Calculated properties

formula & space group & method & result \\
\hline
orthorhombic copper cobalt tin sulphide & No. 42 & PET-OMat-S (machine-learned potential) & unit cell volume (32 atoms) 632.5 Å³ \\
orthorhombic silver orthothiophosphate & No. 31 & PBEsol & unit cell volume 329.7 Å³; number of formula units Z 2 \\
rhombohedral diindium trioxide & No. 160 & LAK & unit cell volume (hexagonal axes, Z = 3) 208.0 Å³ \\
trigonal Ba$_3$Zr$_2$TiO$_9$ & No. 164 & rigid-ion Morse (force field) & unit cell volume 210.9 Å³; number of atoms in the cell 15 \\